Simulation summary

tetragonal Ta4Mo3Cr (space group P4/mmm, no. 123) was studied in r2SCAN, where its Ta 5d electron count per atom (filled states) equals 3.9, its barycentre of the filled part of the Ta 5d band referenced to the Fermi energy equals -2.10 eV, its Mo 4d electron count per atom (filled states) equals 5.3, its barycentre of the filled part of the Mo 4d band referenced to the Fermi energy equals -2.03 eV, its Cr 3d electron count per atom (filled states) equals 5.2 and its barycentre of the filled part of the Cr 3d band referenced to the Fermi energy equals -1.49 eV.